First-principles data

We ran rVV10 on C10H8Br2F2Sb2Pt (space group P-1) and found that its volume of the unit cell is 340.6 Å³ and its number of atoms in the cell is 25.
We ran PET-OMat-S (machine-learned potential) on Pb4S3Se (space group Pmmm) and found that its unit cell volume is 222.7 Å³, its number of formula units Z is 1 and its volume per atom is 27.83 Å³.
When Cs2(O2)Cl (space group C2/m) is calculated with r2SCAN+rVV10, the cell volume (Z = 2) is 260.7 Å³.
We ran LAK on NiAs-type chromium(II) telluride and found that its unit-cell volume (4 atoms) is 99.80 Å³ and its volume per atom is 24.95 Å³.
When Ag2ZnIn (space group I-4m2) is calculated with optB88-vdW, the unit cell volume (Z = 2) is 151.6 Å³.
When LaYMgO4 (space group Pnma) is calculated with r2SCAN meta-GGA, the unit cell volume (28 atoms) is 366.0 Å³ and the volume per atom is 13.07 Å³.
We ran HSE06 hybrid DFT on LiCa2AsO (space group P4/mmm) and found that its unit cell volume is 89.54 Å³ and its number of formula units Z is 1.
We ran r2SCANh on BiMg16As7N24 (space group Pm) and found that its conventional cell volume (48 atoms) is 584.2 Å³.